{"compound": "BaZn2(AsO4)2", "space_group": "P21/c", "method": "r²SCAN", "magnetic moment [μB per formula unit]": 0.00}
{"compound": "cubic gadolinium monotelluride", "space_group": "No. 225", "method": "r2SCAN+rVV10", "magnetic moment [μB/formula unit]": 0.00}
{"compound": "monoclinic Ta2O3F4", "space_group": "No. 11", "method": "r2SCAN+rVV10", "total magnetic moment per formula unit [μB]": 0.00}
{"compound": "Zr3VN4", "space_group": "Pm-3m", "method": "LDA", "remark": "not the ground state", "net moment [μB/formula unit]": 1.72}
{"compound": "tetragonal Zn2AuCo", "space_group": "No. 123", "method": "GGA-PBE", "total spin moment [μB/formula unit]": 0.20}
{"compound": "orthorhombic copper manganese arsenide", "space_group": "No. 38", "method": "r²SCAN", "remark": "the magnetic order is undecided", "net moment per formula unit [μB]": 1.68}
{"compound": "orthorhombic NiCoFe", "space_group": "No. 62", "method": "GGA-PBEsol", "remark": "another spin order may be lower", "net moment per formula unit [μB]": 4.59}
{"compound": "CoAg", "space_group": "P-6m2", "method": "GGA-PBE", "remark": "doubtful; another spin order may be lower", "net magnetic moment [μB/formula unit]": 1.69}
{"compound": "Ca3AsP2", "space_group": "P-62m", "method": "HSE06+D3", "total spin moment [μB per formula unit]": 0.00}
{"compound": "monoclinic Ba2CaO6", "space_group": "No. 14", "method": "r2SCAN+rVV10", "total magnetic moment [μB per formula unit]": 0.00}
{"compound": "CdMnS2", "space_group": "P3m1", "method": "PBE+U", "remark": "not the ground state", "magnetic moment [μB per formula unit]": 5.0}
{"compound": "orthorhombic Mn3Mo3B8", "space_group": "No. 25", "method": "r²SCAN", "total magnetic moment per formula unit [μ_B]": 0.00}